GaLiCs2H4F2 [C2/m, #12] by LDA → volume of the unit cell (20 atoms) 293.3 Å³